First-principles data

orthorhombic BaMgH4 (Cmcm), electrons
functional: r2SCAN + SOC
maximum S²σ/τ at room temperature for abs(S) ≥ 100 μV/K: 8.5 ×10¹⁰ W/(m K² s)

triclinic Pb2VO2F5 (P-1), holes
functional: r2SCAN + SOC
peak τ-scaled power factor σS²/τ at room temperature: 8.8 ×10¹⁰ W/(m K² s)
peak τ-scaled power factor σS²/τ at 600 K: 16 ×10¹⁰ W/(m K² s)
peak τ-scaled power factor σS²/τ at 900 K: 20 ×10¹⁰ W/(m K² s)